Simulation summary

| compound | symmetry | method | result |
|---|---|---|---|
| Al3VO6 | Pna21 | r2SCAN | unit cell volume 379.2 Å³; number of formula units Z 4 |
| Co2Fe | P-6m2, no. 187 | EAM (force field) | cell volume V (Z = 2) 67.26 Å³ |
| B4In2N5P | P3m1, no. 156 | r2SCAN+rVV10 | volume of the unit cell (Z = 1) 134.9 Å³; volume per atom 11.24 Å³ |
| ZnCd3SeTe3 | Pmm2 | r2SCAN | cell volume V 254.6 Å³; number of atoms in the cell 8 |
| MnB | I41/amd | PBEsol | conventional cell volume (16 atoms) 128.1 Å³ |
| BiCd2Ga2S8Sb | C2, no. 5 | PBEsol | unit cell volume 698.5 Å³; number of formula units Z 2 |
| HfTiGeSi3 | C2 | PBE | unit-cell volume 188.4 Å³; number of atoms in the cell 12; volume per atom 15.70 Å³ |
| Cu3MgS4Sc | P-43m, no. 215 | r2SCAN | cell volume 172.7 Å³; number of atoms in the cell 9 |
| Au | Fm-3m | SevenNet-l3i5 (machine-learned potential) | volume of the unit cell 72.52 Å³; number of atoms in the cell 4 |
| KZr2(AsO4)3 | R-3c | r2SCAN+rVV10 | cell volume V (hexagonal axes) 1757 Å³; number of formula units Z 6; volume per atom 16.27 Å³ |
| GaInN3Sc | P3m1, no. 156 | PBEsol | cell volume V (Z = 1) 66.39 Å³; volume per atom 11.06 Å³ |
| BCMn | P-6m2, no. 187 | PET-OMat-S (machine-learned potential) | cell volume V (3 atoms) 25.06 Å³; volume per atom 8.352 Å³ |